Simulation summary

## InGeBi [Pnma, orthorhombic]
r²SCAN results
unit cell volume (12 atoms): 315.6 Å³